[DFT (r2SCAN)] CoIrSn4 in P4/mmm: reflectance trough wavelength = 660 nm, reflectance at the dip minimum = 49 %
[DFT (r2SCAN)] La6NiIr2Pt in R3: reflectance trough wavelength = 540 nm, reflectance at the dip minimum = 44 %